DFT results

V4Ga2N [#141] by DFT-r2SCAN → field gradient Vzz (Ga) -6.15 ×10²¹ V/m², field gradient's asymmetry (Ga) 0.16, quadrupole coupling size (Ga) 25.4 MHz, highest NQR line (Ga) 12.8 MHz, field gradient Vzz (N) -0.42 ×10²¹ V/m², field gradient's asymmetry (N) 0.50
C4H8Cl4N3O2P3 [#9] by r2SCAN+rVV10 → energy above hull 176 meV/atom, cohesive energy 4.13 eV/atom, density 1.91 g/cm³
C11H11BrN2O2S [P-1] by r2SCAN+rVV10 → distance to the next valence band 0.10 eV
GaRhSiO5 [#58] by DFT-r2SCAN → energy of formation -2.0 eV per atom
C8H10BLiO10 [#2] by DFT-HSE06 → calculated least direct gap 4.59 eV, calculated band gap with spin-orbit coupling 4.57 eV
Zr12AuAl3 [#123] by DFT-r2SCAN → resistivity times mean free path along worst axis 19.3 ×10⁻¹⁶ Ω m²
Sr2Cu3AgAs4 [#115] by DFT-r2SCAN → states at the Fermi level 0.37 per eV per atom
Pm-3m HoHg(100)/Fm-3m BaTe(100) by r2SCAN+rVV10 → shortest distance across 3.13 Å, interface dipole 0.766 eV
C18H28Cl4N4O10S2Zn [P-1] by r2SCAN+rVV10 → bulk over shear modulus 3.07, longitudinal sound speed 3.41 km/s, transverse sound speed 1.63 km/s, mean sound speed 1.83 km/s, Debye temperature 253 K, minimum lattice thermal conductivity 0.80 W/(m K)
Pn-3m SiC2N4(111)/Fm-3m Rb2Se(111) by r2SCAN+rVV10 → shortest distance across 2.21 Å
Tl2PbZrS4 [#15] by r2SCAN+rVV10 → bulk over shear modulus 1.91, longitudinal sound speed 3.48 km/s, transverse sound speed 1.93 km/s, mean sound speed 2.15 km/s, Debye temperature 218 K, minimum lattice thermal conductivity 0.47 W/(m K)
Cu3V2O9(O2) [#12], (100) surface plane, outermost layer 2 O, subsurface 4 Cu, from the bulk band edges by DFT-r2SCAN → surface electron affinity 6.2 eV
Cd(HF)(AsF6)2 [#14], interstitial H, under the most favorable growth conditions for the defect by r2SCAN with HSE06 band edges → formation energy with Fermi level at valence band top (charge +1) -3.60 eV, formation energy with Fermi level at valence band top (charge 0) 1.47 eV, formation energy with Fermi level at valence band top (charge -1) 5.96 eV
gamma-yttrium pyrosilicate by DFT-r2SCAN → specific heat at 300 K 0.545 J/(g K)
Fm-3m Ir(110)/Fd-3m La2Hf2O7(110) stack by r2SCAN+rVV10 with HSE06 band edges (remark: this method failed a lab check: a barrier's change between two metals on one substrate) → electron barrier 2.59 eV, hole barrier 3.32 eV
Ir4Si5 [#11] by DFT-r2SCAN → highest phonon energy 63 meV
film of Cd(0001) on Li3PO4(110) by r2SCAN+rVV10 → spacing 2.80 Å
Cd(SO2)2(AsF6)2 [#43] by DFT-r2SCAN → energy above hull 26 meV/atom, cohesive energy 3.62 eV/atom, density 3.58 g/cm³
Fe3NiIr4 [#139] by DFT-r2SCAN → largest spin moment within a sphere 3.26 μB
FeRhPtGa [#119] by DFT-r2SCAN → magnetisation 0.85 T, spin polarisation at Fermi level -10 %
WSTe, Nb dopant on a W site (6-fold site) in a sheet, 1 of 12 replaced by DFT-HSE06 → work function 5.1 eV
MnAu3 [#123] by DFT-r2SCAN → largest spin moment within a sphere 4.25 μB
Ag3TaO4 [C2/c], neutral Ta vacancy, Ta-rich by DFT-r2SCAN → unrelaxed formation energy 15.78 eV, change of net moment 1 μB
ScZr2 [P6/mmm] by DFT-r2SCAN → elastic constant (C11) 165 GPa, elastic constant (C12) 52.4 GPa, elastic constant (C13) 36.2 GPa, elastic constant (C33) 176 GPa, elastic constant (C44) 45.0 GPa
Zn3BeTe4 [#121], Zn antisite on the Te site, under the most favorable growth conditions for the defect by r2SCAN+rVV10 with HSE06 band edges → formation energy with Fermi level at valence band top (charge -4) 12.68 eV
K2Fe(SeO4)2·2H2O [#2] by r2SCAN+U shifted to the HSE06 gap → onset of direct absorption at 1 per μm 4.15 eV, calculated onset above band gap 1.03 eV, onset of direct absorption at 10 per μm 6.28 eV, direct absorption at 589 nm 0.00 per μm, efficiency of an ideal solar cell 0.5 μm thick by direct absorption 0.4 %
Ho2CuB4O10 [P21/c] by DFT-r2SCAN → elastic constant (C44) 128 GPa, elastic constant (C55) 117 GPa, elastic constant (C66) 103 GPa, elastic constant (C15) -10.8 GPa, elastic constant (C25) -3.0 GPa, elastic constant (C35) 1.1 GPa
MnNb4O12 [#1] by r2SCAN+U → electron density of states mass 4.2 m_e, effective density of conduction states at 300 K 2.1e+20 per cm³, distance to the next conduction band of its spin 0.05 eV, hole mass 6.1 m_e, hole density of states mass 9.6 m_e, effective density of valence states at 300 K 7.5e+20 per cm³
Zr4AgCu [#65] by DFT-HSE06 → energy of formation -0.1 eV per atom
Si channel with a GaYO3 dielectric by dielectric-dependent PBE0 (remark: a learned potential made the glass; this method failed its lab check) → calculated insulator gap 5.423 eV
a-HfLaOxNy (Hf:La = 60:40, O:N = 87:13) by r2SCAN+rVV10 (remark: a learned potential made the glass) → density 8.178 g/cm³, Young's modulus 116.617 GPa, mean coordination of the cations 6.400, mean bond length 2.278 Å, formation energy -3.470 eV/atom
chalcopyrite magnesium germanium arsenide, As monovacancy by DFT-HSE06 → transition level above valence band (+1/0) 0.44 eV, transition level below conduction band (+1/0) 1.09 eV, transition level above valence band (0/-1) 0.62 eV, transition level below conduction band (0/-1) 0.91 eV